DFT results

* orthorhombic lanthanum tantalate, La vacancy defect (Vac_{La}), at the defect's most favorable μ limit: r²SCAN with HSE06 band edges (remark: further charges may be stable; The perfect crystal gains by a distortion that a defect or a carrier set off in the larger supercell, so it is probably unstable at 0 K, and these numbers are for the undistorted form) formation energy in the +3 charge state with the Fermi level at the valence band maximum 1.58 eV, formation energy in the +2 charge state with the Fermi level at the valence band maximum 2.03 eV, formation energy in the +1 charge state with the Fermi level at the valence band maximum 3.51 eV, formation energy in the 0 charge state with the Fermi level at the valence band maximum 5.24 eV, formation energy in the -1 charge state with the Fermi level at the valence band maximum 6.97 eV, formation energy in the -2 charge state with the Fermi level at the valence band maximum 7.83 eV
* P42/mnm MgF2(100) on Fm-3m BaS(100): r²SCAN+rVV10 with HSE06 band edges valence band lineup (MgF₂ measured from BaS) -4.77 eV, conduction band lineup (MgF₂ measured from BaS) 1.80 eV
* ordered CdTe₀.₂₅Se₀.₅S₀.₂₅ in I-42m: r²SCAN + spin-orbit coupling depth of the split-off band below the valence-band maximum 0.42 eV, spin splitting of the valence band 0.00 meV, conduction-electron spin splitting 0.00 meV
* HfPd₉Cu₂ in P4/mmm: r2SCAN absorption cross section per unit volume of a small sphere in water from 400 to 700 nm 16 μm²/μm³, absorption cross section per unit volume of a small sphere in water from 700 to 1350 nm 4.3 μm²/μm³
* GdFeGe₂ in Cmcm: r2SCAN (remark: doubtful: it relaxed to a cell whose proportions differ from the given one's by over 8%) magnetization M 2.3 μ_B/atom
* CaAlSi in P6₃/mmc: r2SCAN 3d-projected local density of states at the Fermi level per eV per calcium atom 0.49, 3p-projected local density of states at the Fermi level per eV per aluminum atom 0.27, 3p-projected local density of states at the Fermi level per eV per silicon atom 0.15
* ordered Ta₀.₅Nb₀.₅O₂ in Pmn2₁, under 5 GPa: r2SCAN DOS within ~0.4 eV of EF 0.401 states/eV per atom
* Yb₄Bi₃ in I-43d: r²SCAN+rVV10 DOS at EF 2.06 per eV per atom
* Sc2TiNbGe2 in P-4m2: r2SCAN heat of formation -0.8 eV per atom
* UFe₂Si₂ in I4/mmm: r2SCAN electronic density of states N(EF) with SO coupling 0.56 per eV per atom
* Sr₃PdGa₃ in C2/m: r2SCAN distance between the nearest palladium and gallium atoms 2.57 Å, smallest gallium–gallium separation d_min 2.64 Å, distance between the nearest strontium and gallium atoms 3.25 Å
* CsClF₄ in I4/mcm: r2SCAN energy separation ΔE to the next valence band 0.00 eV